r²SCAN+rVV10 gives Na₂CeSb₂Se₆ (C2/m) a unit cell volume of 609.4 Å³ and a number of atoms in the cell of 22.
r2SCAN predicts that YPt₆Sn (P4/mmm) has a unit cell volume (Z = 1) of 134.0 Å³ and a volume per atom of 16.75 Å³.
TM gives RbKGaF5 (Pmmm) a unit cell volume of 139.0 Å³ and a number of formula units Z of 1.
PBE gives HfNbAl₆ (C2/m) a unit cell volume of 266.6 Å³ and a number of atoms in the cell of 16.